1. MgCdSb4 (F222), temperature: 300, bands: hse06, carriers: holes, doping: 19: strained cells' stresses (r2SCAN+rVV10) longitudinal modulus used as AMSET input 56 GPa
2. SnGeTe2 (R3m, no. 160), temperature: 600, bands: hse06, carriers: electrons, doping: 19: strained cells' stresses (r2SCAN+rVV10) longitudinal modulus used as AMSET input 68 GPa
3. lithium nitrate (R-3c, no. 167): strained cells' stresses (r2SCAN+rVV10) longitudinal modulus used as AMSET input 97 GPa
4. Ag2AlBS4 (I-4, no. 82): strained cells' stresses (r2SCAN) longitudinal modulus used as AMSET input 114 GPa
5. Ba2InO3F (P4/nmm): strained cells' stresses (r2SCAN) longitudinal modulus used as AMSET input 141 GPa
6. copper tantalum telluride (P-42m, no. 111), temperature: 600, bands: hse06, carriers: holes, doping: 19: strained cells' stresses (r2SCAN+rVV10) longitudinal modulus used as AMSET input 48 GPa
7. rhombohedral arsenic telluride: strained cells' stresses (r2SCAN+rVV10) longitudinal modulus used as AMSET input 64 GPa
8. LiSrSb (Pnma, no. 62): strained cells' stresses (r2SCAN+rVV10) longitudinal modulus used as AMSET input 76 GPa
9. Sn2SeS (Pmn21, no. 31), temperature: 600, bands: hse06, carriers: holes, doping: 19: strained cells' stresses (r2SCAN+rVV10) longitudinal modulus used as AMSET input 59 GPa